First-principles data

(H3O)HSO4 (P21/c) / r²SCAN+rVV10 / calculated smallest direct gap: 6.54 eV
hexagonal Ce4 Li1 O1 S6 (P63mc) / HSE / calculated smallest direct gap: 0.10 eV
orthorhombic LaInO3 (Pnma) / GGA-PBE / calculated smallest direct gap: 2.74 eV
tetragonal Li6 S2 Te1 (I4/mmm) / HSE / calculated smallest direct gap: 3.45 eV / calculated band gap with SOC: 3.03 eV / mass density: 2.46 g/cm³ / formation energy ΔE_cp relative to the most competing phases: 38 meV per atom